First-principles data

Q: What does r²SCAN+rVV10 give for La6NOSn2 (Fm-3m, #225)?
A: The mean atoms-in-molecules (AIM) charge on La is 1.21 e, the mean atoms-in-molecules (AIM) charge on Sn is -1.95 e, the mean atoms-in-molecules (AIM) charge on O is -1.48 e and the mean atoms-in-molecules (AIM) charge on N is -1.86 e.

Q: What does r2SCAN give for Hf5Sc2Zr5 (C2/m, #12)?
A: The mean atoms-in-molecules (AIM) charge on Sc is 1.20 e, the mean atoms-in-molecules (AIM) charge on Hf is -0.48 e and the mean atoms-in-molecules (AIM) charge on Zr is 0.00 e.

Q: What does r2SCAN give for Al2Au2Dy (P4/nmm, #129)?
A: The mean atoms-in-molecules (AIM) charge on Dy is 1.68 e, the mean atoms-in-molecules (AIM) charge on Au is -2.55 e and the mean atoms-in-molecules (AIM) charge on Al is 1.71 e.

Task: estimate the r²SCAN+rVV10 result for BBaNaSe3 (C2/m, #12).
Answer: mean atoms-in-molecules (AIM) charge on Na 0.85 e, mean atoms-in-molecules (AIM) charge on Ba 1.50 e, mean atoms-in-molecules (AIM) charge on B 1.05 e and mean atoms-in-molecules (AIM) charge on Se -1.14 e

Q: What does r2SCAN give for La4RhPtAu2 (P2/m)?
A: The mean atoms-in-molecules (AIM) charge on La is 1.49 e, the mean atoms-in-molecules (AIM) charge on Rh is -1.68 e, the mean atoms-in-molecules (AIM) charge on Pt is -1.71 e and the mean atoms-in-molecules (AIM) charge on Au is -1.29 e.

Task: estimate the r2SCAN result for AlGa3Hf4 (Pmm2, #25).
Answer: mean atoms-in-molecules (AIM) charge on Hf 1.30 e, mean atoms-in-molecules (AIM) charge on Ga -1.62 e and mean atoms-in-molecules (AIM) charge on Al -0.36 e

Task: estimate the r2SCAN result for ScZr2Sn (P4/mmm).
Answer: mean atoms-in-molecules (AIM) charge on Sc 1.20 e, mean atoms-in-molecules (AIM) charge on Zr 0.33 e and mean atoms-in-molecules (AIM) charge on Sn -1.85 e

Q: What does r2SCAN give for silver copper selenide (Cmcm, #63)?
A: The mean atoms-in-molecules (AIM) charge on Ag is 0.28 e, the mean atoms-in-molecules (AIM) charge on Cu is 0.34 e and the mean atoms-in-molecules (AIM) charge on Se is -0.62 e.

Task: estimate the r2SCAN result for Pd8Sn (I4/mmm, #139).
Answer: mean atoms-in-molecules (AIM) charge on Pd -0.12 e and mean atoms-in-molecules (AIM) charge on Sn 0.95 e

Task: estimate the r2SCAN result for HoRu2Si2 (I4/mmm, #139).
Answer: mean atoms-in-molecules (AIM) charge on Ho 1.72 e, mean atoms-in-molecules (AIM) charge on Ru -1.15 e and mean atoms-in-molecules (AIM) charge on Si 0.29 e

Q: What does r2SCAN give for Ga8Ni6Si (R-3, #148)?
A: The mean atoms-in-molecules (AIM) charge on Ni is -0.49 e, the mean atoms-in-molecules (AIM) charge on Ga is 0.32 e and the mean atoms-in-molecules (AIM) charge on Si is 0.38 e.

Task: estimate the r2SCAN result for Ru3Si5Y2 (Ibam, #72).
Answer: mean atoms-in-molecules (AIM) charge on Y 1.73 e, mean atoms-in-molecules (AIM) charge on Ru -1.19 e and mean atoms-in-molecules (AIM) charge on Si 0.02 e